Calculated properties

tetragonal Rb3NbO4 (space group No. 139) by DFT-PBEsol → frequency of the lowest Γ-point optical mode (negative values denote imaginary frequencies) -634.5 cm^-1
monoclinic CaCdSn3O8 (space group No. 8), in the SrCaSn3O8 lattice by DFT (r2SCAN) → frequency of the lowest Γ-point optical mode (negative values denote imaginary frequencies) 97.32 cm^-1, average high-frequency dielectric constant 3.751, long-wavelength index of refraction (isotropic average) 1.937
trigonal LaScNi2Al2 (space group No. 164) by DFT-PBEsol → frequency of the lowest Γ-point optical mode (negative values denote imaginary frequencies) 71.32 cm^-1
tetragonal MoRu3Al2 (space group No. 123) by SG4 → frequency of the lowest Γ-point optical mode (negative values denote imaginary frequencies) 122.6 cm^-1
La2Ag2O5 (space group C2/m), -4.5% biaxial strain in the (100) plane, other dimensions held by SevenNet-l3i5 (machine-learned potential) → frequency of the lowest Γ-point optical mode (negative values denote imaginary frequencies) 57.22 cm^-1
rhombohedral BePb4S5 (space group No. 166) by MACE-MPA-0 (machine-learned potential) → frequency of the lowest Γ-point optical mode (negative values denote imaginary frequencies) -337.0 cm^-1
rhombohedral HfTeH2 (space group No. 160) by PET-OMAD-S (machine-learned potential) → frequency of the lowest Γ-point optical mode (negative values denote imaginary frequencies) 148.1 cm^-1
orthorhombic tungsten trioxide (space group No. 60), under 3 GPa by DFT (r2SCAN) → frequency of the lowest Γ-point optical mode (negative values denote imaginary frequencies) -63.50 cm^-1